Computed values

Compound; Space group; Functional; Remark; Result
BaS₂ (barium disulfide); I4/mcm, #140; r2SCAN+rVV10; -; cell volume V (Z = 4) 327.0 Å³
BiTe₂Br₄; P1̄, #2; rev-vdW-DF2; -; cell volume V (Z = 2) 501.7 Å³
ZnTl₂SiP₄; I4̄2m, #121; r2SCAN+SOC; -; "unit cell volume 363.6 Å³; number of formula units Z 2"
MgAgAs-type ErNiSb; -; GGA-PBEsol; -; "unit cell volume (12 atoms) 245.0 Å³; volume per atom 20.41 Å³"
Y₂LaGaN; P4/mmm, #123; r²SCAN; -; "unit-cell volume (5 atoms) 114.9 Å³; volume per atom 22.97 Å³"
BaCuTeF; P4/nmm, #129; MS2; -; "unit-cell volume 180.2 Å³; number of atoms in the cell 8; volume per atom 22.53 Å³"
WTiTe₄; Cm, #8; rVV10; -; "unit cell volume 321.5 Å³; number of formula units Z 2; volume per atom 26.79 Å³"
SrCo(TeO3)2; P21/c; r2SCAN+U; -; "volume of the conventional unit cell 290.6 Å³; number of atoms in the cell 20"
TlV3O8; P21/m; r²SCAN; -; "cell volume 327.8 Å³; number of atoms in the cell 24"
Ca₃CoNb₂O₉; P2₁/c, #14; r²SCAN; -; "unit-cell volume 714.6 Å³; number of formula units Z 4; volume per atom 11.91 Å³"
CaMn₃(CO₃)₄; R32, #155; r2SCAN+U; -; "volume of the unit cell (hexagonal axes) 663.6 Å³; number of formula units Z 3"
ordered Nb₂W₀.₅Mo₀.₅; P3̄m1, #164; GGA-PBEsol; -; "conventional cell volume 100.3 Å³; number of atoms in the cell 6"
ZnInPS; Pmn21; HSE; -; "unit-cell volume (8 atoms) 183.8 Å³; volume per atom 22.98 Å³"
VFe₄; I4/mmm, #139; GGA-PBEsol; doubtful; "unit cell volume 112.4 Å³; number of formula units Z 2"
rhombohedral potassium niobium oxide; R3m, #160; r2SCAN+D3(BJ); -; unit cell volume (hexagonal axes, 15 atoms) 193.0 Å³
TiN (titanium mononitride); -; revTPSS; -; unit cell volume (8 atoms) 76.19 Å³